DFT results

Q: What does r2SCAN+rVV10 give for Bi8Ge7NbTe20 (#8)?
A: The density is 7.13 g/cm³, the energy above competing phases is 81 meV/atom and the cohesive energy is 3.09 eV/atom.

Task: estimate the MACE-MPA-0 (machine-learned potential) result for Zr4Ta3Hf (#65) (remark: without LO-TO splitting).
Answer: top optical phonon 146 cm⁻¹

Q: What does DFT-r2SCAN give for alpha-cristobalite GeO2 (1 0 1) (O termination above O and Ge, from the bulk band edges)?
A: The surface ionization energy is 8.73 eV.

Q: What does DFT-r2SCAN give for AuMn3N (#221)?
A: The shear modulus is 91.5 GPa, the Young's modulus is 229 GPa, the Poisson ratio is 0.25, the density is 9.63 g/cm³, the hydrostatic bulk modulus is 152 GPa and the universal anisotropy index is 0.00.

Task: estimate the r2SCAN with HSE06 band edges result for Mg on Ti's site in Mg6TiO8 (Fm-3m) (in the growth that favours it most) (remark: further charges may be stable).
Answer: formation energy with Fermi level at valence band top (charge -1) 4.55 eV and formation energy with Fermi level at valence band top (charge -2) 6.90 eV

Task: estimate the DFT-r2SCAN result for PtV2Ta (#40) (remark: With all its spins parallel, the crystal lies 87 meV per spin above this order in r2SCAN, which is far less than in the model. So its spins don't follow the model, and none of these values can be relied on).
Answer: Neel temperature 479 K, mean field temperature 886 K, Curie Weiss temperature -556 K, magnon bandwidth 275 meV and fastest magnon speed 66 km/s

Q: What does r2SCAN+rVV10 give for C2H3K2O5P (#14)?
A: The gap slope with pressure is -2.0 meV/GPa, the theoretical gap slope with log volume is 0.05 eV, the theoretical least direct gap slope with log volume is -0.06 eV and the hydrostatic bulk modulus is 26.4 GPa.

Q: What does HLE17 give for Zn5PbS5Se (#156) (keeping the HgZn5S5Se lattice)?
A: The hole mass (harmonic mean over directions) is 0.695 m_e.

Task: estimate the DFT-r2SCAN result for NbCu3SeS3 (#160).
Answer: gap slope with pressure -6.5 meV/GPa, theoretical gap slope with log volume 0.27 eV, theoretical least direct gap slope with log volume 0.58 eV and hydrostatic bulk modulus 42.2 GPa

Q: What does r2SCAN + SOC give for ZnNi2Mn (#225)?
A: The spin magnetisation is 1.23 T.

Task: estimate the DFT-r2SCAN result for CaEr2S4 (Pnma).
Answer: electronic permittivity 5.60, ionic permittivity 9.20, refractive index 2.37, birefringence 0.107, reflectance below the gap 0.165 and electronic polarisability 23.4 Å³ per formula unit

Task: estimate the DFT-r2SCAN result for FeCo4Ni7 (P-1).
Answer: net moment 1.28 μB per atom

Q: What does r2SCAN+D3(BJ) give for MoTaSe4 (#51)?
A: The lattice constant a is 12.90 Å, the lattice constant b is 3.377 Å, the lattice constant c is 5.858 Å, the density is 7.714 g/cm³, the mean distance to the nearest neighbour is 2.551 Å and the mean spacing of the layers is 6.449 Å.

Task: estimate the DFT-r2SCAN result for In6Ni6Mg (#71).
Answer: mean Bader charge (Mg) 1.59 e, mean Bader charge (Ni) -0.38 e and mean Bader charge (In) 0.11 e

Q: What does DFT-r2SCAN give for V2NiPd3 (Pmm2)?
A: The states at the Fermi level is 0.62 per eV per atom.

Task: estimate the DFT-r2SCAN result for YZr5N6 (C2/m).
Answer: interband ε2 (0.5 eV) 58, interband ε2 (0.75 eV) 13, interband ε2 (1 eV) 5.0, interband ε2 (1.25 eV) 2.4, interband ε2 (1.5 eV) 1.4 and interband ε2 (2 eV) 0.58